First-principles data

| compound | space group | theory | result |
|---|---|---|---|
| IrRh<sub>4</sub> | R-3m | DFT-r2SCAN | conventional cell volume (hexagonal axes) 207.3 Å³; number of formula units Z 3 |
| Cu<sub>4</sub>SbSn | R-3m | PET-OMAD-S (machine-learned potential) | unit cell volume (hexagonal axes) 296.2 Å³; number of atoms in the cell 18 |
| YAu6Ga | C2/m | DFT-r2SCAN | volume of the conventional unit cell 295.7 Å³; number of formula units Z 2; volume per atom 18.48 Å³ |
| C<sub>4</sub>Cl<sub>6</sub>N<sub>2</sub> | C2/m | r2SCAN+D4 | cell volume (24 atoms) 526.3 Å³ |